Computed values

Calculations on W2Cr (space group Cmcm) with r²SCAN yield an energy above hull of 144 meV/atom, a cohesive energy of 6.33 eV/atom, a states at Fermi level of 0.44 per eV per atom, an unenhanced Sommerfeld coefficient of 3.12 mJ/(mol K²), a density of 16.04 g/cm³ and a formation energy with spin-orbit coupling of 0.151 eV/atom.
Calculations on ZrIr2Cu (space group P4/mmm) with r²SCAN yield an energy above hull of 55 meV/atom, a cohesive energy of 6.55 eV/atom, a states at Fermi level of 0.81 per eV per atom, an unenhanced Sommerfeld coefficient of 7.60 mJ/(mol K²), a density of 14.89 g/cm³ and a formation energy with spin-orbit coupling of -0.583 eV/atom.
Calculations on rhodium sulfide (RhS4) (space group #14) with r2SCAN+rVV10 yield an energy above hull of 84 meV/atom, a cohesive energy of 3.93 eV/atom, a states at Fermi level of 0.57 per eV per atom, an unenhanced Sommerfeld coefficient of 6.65 mJ/(mol K²) and a density of 4.01 g/cm³.
Calculations on YAuSi2 (space group P21/m) with r²SCAN yield an energy above hull of 95 meV/atom, a cohesive energy of 4.82 eV/atom, a states at Fermi level of 0.16 per eV per atom, an unenhanced Sommerfeld coefficient of 1.48 mJ/(mol K²), a density of 7.50 g/cm³ and a formation energy with spin-orbit coupling of -0.621 eV/atom.
In experiments on CeRh2 (Fd-3m), the Sommerfeld coefficient is 26.01 mJ/(mol K²) (MgCu2 type, low-temperature linear term). Calculations on CeRh2 intermetallic (space group #227) with r²SCAN yield an energy above hull of 19 meV/atom, a cohesive energy of 5.70 eV/atom, a states at Fermi level of 1.24 per eV per atom, an unenhanced Sommerfeld coefficient of 8.73 mJ/(mol K²) and a density of 10.64 g/cm³.
With r2SCAN+rVV10, we obtain for Ba2AlBi2 intermetallic (space group #72) an energy above hull of 117 meV/atom, a cohesive energy of 3.46 eV/atom, a states at Fermi level of 0.52 per eV per atom, an unenhanced Sommerfeld coefficient of 6.10 mJ/(mol K²), a density of 6.27 g/cm³ and a formation energy with spin-orbit coupling of -0.782 eV/atom.
Calculations on magnesium scandium zirconium nitride (MgSc3Zr2N6) (space group #12) with r²SCAN yield an energy above hull of 13 meV/atom, a cohesive energy of 6.46 eV/atom, a states at Fermi level of 0.13 per eV per atom, an unenhanced Sommerfeld coefficient of 3.7 mJ/(mol K²) and a density of 5.13 g/cm³.
Calculations on mercury indium vanadium iodide (HgInVI6) (space group #149) with r2SCAN+U+rVV10 yield an energy above hull of 103 meV/atom, a states at Fermi level of 0.43 per eV per atom, an unenhanced Sommerfeld coefficient of 9.18 mJ/(mol K²), a density of 5.70 g/cm³ and a formation energy with spin-orbit coupling of -0.478 eV/atom.
Calculations on MoFe4Ru intermetallic (space group #216) with r²SCAN yield an energy above hull of 150 meV/atom, a cohesive energy of 4.96 eV/atom, a states at Fermi level of 1.11 per eV per atom, an unenhanced Sommerfeld coefficient of 15.72 mJ/(mol K²) and a density of 9.23 g/cm³.
Calculations on lanthanum rhodium germanide (La2RhGe3) (space group #191) with r²SCAN yield an energy above hull of 0.0 meV/atom, a cohesive energy of 5.13 eV/atom, a states at Fermi level of 0.49 per eV per atom, an unenhanced Sommerfeld coefficient of 7.02 mJ/(mol K²) and a density of 7.24 g/cm³.
With r²SCAN, we obtain for strontium rhodium tin antimonide (SrRh2SnSb) (space group #129) an energy above hull of 0.0 meV/atom, a cohesive energy of 4.45 eV/atom, a states at Fermi level of 0.72 per eV per atom, an unenhanced Sommerfeld coefficient of 8.45 mJ/(mol K²), a density of 8.06 g/cm³ and a formation energy with spin-orbit coupling of -0.744 eV/atom.
Calculations on CaPd6Ga4 (space group P-6m2) with r²SCAN yield an energy above hull of 0.0 meV/atom, a cohesive energy of 4.22 eV/atom, a states at Fermi level of 0.30 per eV per atom, an unenhanced Sommerfeld coefficient of 7.7 mJ/(mol K²) and a density of 8.86 g/cm³.
With r²SCAN, we obtain for Sc2AgAl2 intermetallic (space group #127) an energy above hull of 49 meV/atom, a cohesive energy of 4.01 eV/atom, a states at Fermi level of 0.69 per eV per atom, an unenhanced Sommerfeld coefficient of 8.10 mJ/(mol K²) and a density of 4.26 g/cm³.
With r2SCAN+rVV10, we obtain for barium ytterbium magnesium arsenide (BaYbMgAs2) (space group #36) an energy above hull of 0.0 meV/atom, a cohesive energy of 3.80 eV/atom, a states at Fermi level of 0.30 per eV per atom, an unenhanced Sommerfeld coefficient of 3.50 mJ/(mol K²), a density of 5.89 g/cm³ and a formation energy with spin-orbit coupling of -1.309 eV/atom.
Calculations on MgZrRh intermetallic (space group #62) with r²SCAN yield an energy above hull of 0.0 meV/atom, a cohesive energy of 4.86 eV/atom, a states at Fermi level of 0.59 per eV per atom, an unenhanced Sommerfeld coefficient of 4.20 mJ/(mol K²) and a density of 6.66 g/cm³.
With r²SCAN, we obtain for LaMg11Ag intermetallic (space group #12) an energy above hull of 0.0 meV/atom, a cohesive energy of 2.08 eV/atom, a states at Fermi level of 0.38 per eV per atom, an unenhanced Sommerfeld coefficient of 11.7 mJ/(mol K²) and a density of 2.82 g/cm³.
With r²SCAN, we obtain for niobium nickel arsenide (NbNi9As2) (space group #123) an energy above hull of 65 meV/atom, a cohesive energy of 4.66 eV/atom, a states at Fermi level of 0.47 per eV per atom, an unenhanced Sommerfeld coefficient of 13.3 mJ/(mol K²) and a density of 9.24 g/cm³.
Calculations on CaYAg3 intermetallic (space group #63) with r²SCAN yield an energy above hull of 72 meV/atom, a cohesive energy of 3.20 eV/atom, a states at Fermi level of 0.65 per eV per atom, an unenhanced Sommerfeld coefficient of 7.65 mJ/(mol K²) and a density of 6.29 g/cm³.
With r²SCAN, we obtain for CoMn2Se4 (space group C2/m) an energy above hull of 68 meV/atom, a cohesive energy of 3.66 eV/atom, a states at Fermi level of 0.37 per eV per atom, an unenhanced Sommerfeld coefficient of 6.09 mJ/(mol K²) and a density of 6.10 g/cm³.
Calculations on MgTaZn2 intermetallic (space group #123) with r²SCAN yield an energy above hull of 95 meV/atom, a cohesive energy of 3.19 eV/atom, a states at Fermi level of 0.27 per eV per atom, an unenhanced Sommerfeld coefficient of 2.56 mJ/(mol K²), a density of 8.65 g/cm³ and a formation energy with spin-orbit coupling of -0.040 eV/atom.
With r2SCAN+rVV10, we obtain for rubidium lithium neptunium sulfide (Rb4LiNp3S8) (space group #166) an energy above hull of 22 meV/atom, a cohesive energy of 4.53 eV/atom, a states at Fermi level of 0.27 per eV per atom, an unenhanced Sommerfeld coefficient of 10.2 mJ/(mol K²), a density of 5.00 g/cm³ and a formation energy with spin-orbit coupling of -1.753 eV/atom.
With r²SCAN, we obtain for La3Rh2Zn9 intermetallic (space group #71) an energy above hull of 65 meV/atom, a cohesive energy of 3.01 eV/atom, a states at Fermi level of 0.49 per eV per atom, an unenhanced Sommerfeld coefficient of 16.2 mJ/(mol K²) and a density of 7.63 g/cm³.
Calculations on Sb2Se (space group P-3m1) with r2SCAN+rVV10 yield an energy above hull of 20 meV/atom, a cohesive energy of 2.90 eV/atom, a states at Fermi level of 0.04 per eV per atom, an unenhanced Sommerfeld coefficient of 0.30 mJ/(mol K²), a density of 6.15 g/cm³ and a formation energy with spin-orbit coupling of -0.136 eV/atom.
Calculations on La3Ru2Sn7 intermetallic (space group #65) with r²SCAN yield an energy above hull of 20 meV/atom, a cohesive energy of 4.55 eV/atom, a states at Fermi level of 0.56 per eV per atom, an unenhanced Sommerfeld coefficient of 15.7 mJ/(mol K²), a density of 7.74 g/cm³ and a formation energy with spin-orbit coupling of -0.614 eV/atom.
With r²SCAN, we obtain for Mg2NiRh2PdZn2 (space group #115) an energy above hull of 35 meV/atom, a cohesive energy of 3.72 eV/atom, a states at Fermi level of 0.36 per eV per atom, an unenhanced Sommerfeld coefficient of 6.72 mJ/(mol K²) and a density of 8.33 g/cm³.
With r²SCAN, we obtain for HfTiCu2Si4 (space group P4mm) an energy above hull of 14 meV/atom, a cohesive energy of 5.14 eV/atom, a states at Fermi level of 0.41 per eV per atom, an unenhanced Sommerfeld coefficient of 7.68 mJ/(mol K²), a density of 6.75 g/cm³ and a formation energy with spin-orbit coupling of -0.450 eV/atom.
Calculations on Ta3W intermetallic (space group #123) with r²SCAN yield an energy above hull of 28 meV/atom, a cohesive energy of 7.99 eV/atom, a states at Fermi level of 0.99 per eV per atom, an unenhanced Sommerfeld coefficient of 9.36 mJ/(mol K²), a density of 17.35 g/cm³ and a formation energy with spin-orbit coupling of -0.034 eV/atom.
With r²SCAN, we obtain for CmCr2B6 (space group #71) an energy above hull of 0.0 meV/atom, a cohesive energy of 5.85 eV/atom, a states at Fermi level of 0.33 per eV per atom, an unenhanced Sommerfeld coefficient of 0.94 ×10⁻⁴ k_B/K per atom, a density of 8.35 g/cm³ and a net moment of 5.69 μB per formula unit.
Calculations on Zr6MnFe (space group Amm2) with r²SCAN yield an energy above hull of 89 meV/atom, a cohesive energy of 5.23 eV/atom, a states at Fermi level of 0.93 per eV per atom, an unenhanced Sommerfeld coefficient of 17.52 mJ/(mol K²) and a density of 6.61 g/cm³.
Calculations on CoNiSb (space group P4/nmm) with r²SCAN yield an energy above hull of 220 meV/atom, a cohesive energy of 3.92 eV/atom, a states at Fermi level of 1.01 per eV per atom, an unenhanced Sommerfeld coefficient of 7.14 mJ/(mol K²), a density of 8.67 g/cm³ and a formation energy with spin-orbit coupling of 0.053 eV/atom.
Calculations on La3Au2In4 (space group C2/m) with r²SCAN yield an energy above hull of 9 meV/atom, a cohesive energy of 3.93 eV/atom, a states at Fermi level of 0.59 per eV per atom, an unenhanced Sommerfeld coefficient of 12.51 mJ/(mol K²), a density of 8.72 g/cm³ and a formation energy with spin-orbit coupling of -0.806 eV/atom.
With r²SCAN, we obtain for ScZrNi4Al2 intermetallic (space group #187) an energy above hull of 22 meV/atom, a cohesive energy of 5.05 eV/atom, a states at Fermi level of 0.81 per eV per atom, an unenhanced Sommerfeld coefficient of 15.20 mJ/(mol K²) and a density of 6.12 g/cm³.